{"formula": "Pd2RhRu", "sg": "No. 160", "xc": "r²SCAN", "unit-cell volume (hexagonal axes) [Å³]": 171.2, "number of atoms in the cell": 12, "volume per atom [Å³]": 14.27}
{"formula": "F6In2NaV", "sg": "No. 166", "xc": "r2SCAN+U", "unit-cell volume (hexagonal axes, Z = 3) [Å³]": 455.4}
{"formula": "Cu5Te4", "sg": "Amm2", "xc": "r²SCAN", "unit-cell volume (Z = 2) [Å³]": 382.5}
{"formula": "Si9Sn", "sg": "No. 119", "xc": "GGA-PBE", "unit-cell volume [Å³]": 435.6, "number of atoms in the cell": 20}
{"formula": "Ni3Si4Zr2", "sg": "No. 64", "xc": "GGA-PBE", "unit-cell volume [Å³]": 495.0, "number of atoms in the cell": 36}
{"formula": "K3O9PTa2", "sg": "No. 164", "xc": "r2SCAN+D3(BJ)-ATM", "unit-cell volume [Å³]": 166.8, "number of formula units Z": 1}
{"formula": "Co3CuNi3", "sg": "No. 8", "xc": "GGA-PBEsol", "unit-cell volume (Z = 2) [Å³]": 147.3}
{"formula": "AlBa3GaSn2", "sg": "No. 44", "xc": "r²SCAN", "unit-cell volume (14 atoms) [Å³]": 497.8, "volume per atom [Å³]": 35.56}
{"formula": "RbGaF4", "sg": "Pmmn", "xc": "r²SCAN", "unit-cell volume [Å³]": 351.1, "number of atoms in the cell": 24}
{"formula": "Ba4Cu3MnO8", "sg": "P42/mmc", "xc": "r2SCAN+U", "unit-cell volume [Å³]": 494.1, "number of atoms in the cell": 32}
{"formula": "InAlO3", "sg": "P63/mmc", "xc": "GGA-PBE", "unit-cell volume [Å³]": 112.4, "number of atoms in the cell": 10}
{"formula": "Co2Sb2Ta3", "sg": "No. 139", "xc": "r²SCAN", "unit-cell volume [Å³]": 268.1, "number of atoms in the cell": 14, "volume per atom [Å³]": 19.15}